| compound | space group | case | method | remark | result |
|---|---|---|---|---|---|
| CaVSi₂O₇ | No. 5 | - | r2SCAN+U and HSE06 | signs depend on the cell's orientation | piezo coefficient d34 -11.7 pC/N; piezo coefficient d36 4.0 pC/N |
| Ti₂ZrSe₂Te₄ | No. 156 | +1.6% biaxial strain in the (0001) plane | DFT (LDA) | - | electronic density of states near the Fermi level (within about 0.2 eV) 0.815 states/eV per atom |
| PbSi₅C₆ | No. 25 | - | DFT-r2SCAN | without LO-TO splitting | ω_max(Γ) 892 cm-1 |
| LaNi₂Cu₃ | No. 191 | - | DFT-r2SCAN | - | V_zz(La) 7.57 ×10²¹ V/m²; quadrupole asymmetry parameter for lanthanum 0.00; La NQCC (absolute value) 37.7 MHz; highest nuclear quadrupole resonance frequency of lanthanum 8.08 MHz; V_zz(Ni) -2.45 ×10²¹ V/m²; quadrupole asymmetry parameter for nickel 0.00 |
| MgGeAs₂(100) [I4̄2d] on Cs₂PtCl₆(111) [Fm3̄m] | - | - | r2SCAN+rVV10 with HSE06 band edges | - | ΔE_v (MgGeAs₂ relative to Cs₂PtCl₆) 2.07 eV; ΔE_c (MgGeAs₂ relative to Cs₂PtCl₆) 0.431 eV |
| TiCdMg₂ | No. 123 | - | PET-MAD-S 1.6 (machine-learned potential) | - | elastic stiffness constant C44 48.61 GPa; ν (Hill average) 0.295 |
| Zr6Tc5Au | Immm | - | the Boltzmann equation for a metal (on r2SCAN's electron-phonon coupling, with PBEsol's spin-orbit correction) | - | electronic mean free path ℓ at T = 300 K from r²SCAN, with any spin–orbit coupling correction included 11.2 nm; resistivity due to phonon scattering at 300 K, calculated with the r2SCAN functional and any correction for spin-orbit interaction 16.02 uOhm cm; ρ(300 K) for 8 nm × 8 nm wire (r2SCAN, SOC-corrected where applicable) 24.1 uOhm cm; Drude relaxation time at 300 K (r2SCAN, with any spin-orbit correction) 17.4 fs; resistivity anisotropy ρ_max/ρ_min 1.83; phonon-limited resistivity along the most conductive direction at 300 K 12.08 uOhm cm |
| Na8ZrSi6O18 | R-3m | - | DFT-r2SCAN | - | ΔE_f -2.77 eV per atom |
| ScAuGe | No. 216 | - | M06 | - | theoretical band-gap energy 1.06 eV |
| Hf₃Ta₄NbC₈ | No. 10 | P substitutional on C (P_C) (next to 3 Hf, 1 Nb and 2 Ta), 1 in 16 | DFT-PBEsol | - | substitution energy 1.58 eV |
| Na₁₂B₃N₇ | No. 1 | - | DFT-r2SCAN | - | mean atomic volume 14.5 Å^3/atom |
| Cd₄ZnTe₅ | No. 119 | neutral Zn antisite on the Cd site (Zn_Cd) (site 1 of 2), 30-atom cell, from the pure elements | MACE-MPA-0+D3(BJ) (machine-learned potential) | - | ΔE_f -0.02 eV |
| Ca₂Rh₃In | No. 166 | - | DFT-PBEsol | - | mean atomic volume 18.7 Å^3/atom |
| BaCaMnO₄ | No. 107 | - | vdW-DF | - | highest spin moment of any atom 2.549 μB |
| HgAs₂ | No. 69 | - | rev-vdW-DF2 | - | lowest zone-center optical phonon frequency (negative if imaginary) -72.84 cm-1 |
| CsRb4KSb2 | P-6m2 | - | r2SCAN+rVV10 | - | mean Bader effective charge Q_B of Cs 0.60 e; mean Bader effective charge Q_B of Rb 0.68 e; mean Bader effective charge Q_B of K 0.71 e; mean Bader effective charge Q_B of Sb -2.01 e |